monoclinic C12H8FeN10 (No. 12) was studied in r2SCAN+SOC, where its intrinsic Seebeck coefficient at 900 K equals 611 μV/K.